NaLi$_2$AsSe$_4$ (space group I$\bar{4}$2m, no. 121); r2SCAN+rVV10; energy separation ΔE to the next valence band: 0.10 eV
Bi2ZrO5 (space group Pnma); r2SCAN; energy separation ΔE to the next valence band: 0.27 eV